Computed values

Within DFT-PBEsol, L12-ordered Fe₃Pt is found to have a volume of the unit cell of 50.21 Å³ and a number of formula units Z of 1.

InAl₃As₃Bi (P3m1) was studied in GFN1-xTB (tight binding), where its volume of the unit cell equals 208.5 Å³, its number of formula units Z equals 1 and its volume per atom equals 26.06 Å³.

Ca₂NiPd₄As₃ (P4̄m2) was studied in DFT-r2SCAN, where its cell volume V equals 183.5 Å³, its number of formula units Z equals 1 and its volume per atom equals 18.35 Å³.

BaScCuS₃ (Cmcm) was studied in DFT-r2SCAN, where its cell volume (Z = 4) equals 513.3 Å³.

B3 magnesium selenide was studied in PBE+D3(BJ), where its cell volume equals 212.3 Å³ and its number of formula units Z equals 4.

Li₂ClF (P4/mmm) was studied in PET-OMAD-S (machine-learned potential), where its volume of the unit cell equals 50.88 Å³ and its number of atoms in the cell equals 4.

Within DFT-PBEsol, WC-type molybdenum phosphide is found to have a unit-cell volume (2 atoms) of 28.29 Å³ and a volume per atom of 14.14 Å³.

Within DFT-r2SCAN, Cr₄AlN₃ (P6₃/mmc) is found to have a conventional cell volume (16 atoms) of 168.0 Å³ and a volume per atom of 10.50 Å³.

Within PET-OMat-S (machine-learned potential), rock-salt strontium telluride (Fm3̄m) is found to have a unit cell volume of 304.3 Å³ and a number of formula units Z of 4.

LuCo₃B₂ (P6/mmm) was studied in rVV10, where its volume of the unit cell (Z = 1) equals 64.74 Å³.

Within DFT (LDA), InGaB₂As₄ (Amm2) is found to have a unit cell volume of 297.3 Å³, a number of atoms in the cell of 16 and a volume per atom of 18.58 Å³.

Within MACE-MPA-0 (machine-learned potential), Sr₃Au₂SnPb₃ (Cm) (remark: doubtful: this method may have relaxed the cell to another structure than the given one) is found to have a unit cell volume of 565.5 Å³, a number of atoms in the cell of 18 and a volume per atom of 31.42 Å³.

Within r²SCAN+rVV10, RbKCuP (P21/m) is found to have a volume of the unit cell (Z = 2) of 215.0 Å³.

LiCa₂PaS₅ (Cmc2₁) was studied in r²SCAN+rVV10, where its volume of the unit cell (36 atoms) equals 885.2 Å³ and its volume per atom equals 24.59 Å³.

Within PET-MAD-S 1.6 (machine-learned potential), Ir₅InAl₄ (P4/mmm) is found to have a volume of the conventional unit cell of 141.6 Å³, a number of formula units Z of 1 and a volume per atom of 14.16 Å³.

Within vdW-DF3-opt2, Nb₂CSe₂ (P3̄m1) is found to have a unit cell volume of 85.76 Å³ and a number of formula units Z of 1.